HgC2NH8Br3 (space group No. 11) / r²SCAN+rVV10 shifted to the HSE06 gap / onset of direct absorption at 1 per μm: 3.93 eV / calculated onset above band gap: 0.10 eV / onset of direct absorption at 10 per μm: 4.12 eV / direct absorption at 589 nm: 0.00 per μm / efficiency of an ideal solar cell 0.5 μm thick by direct absorption: 0.1 %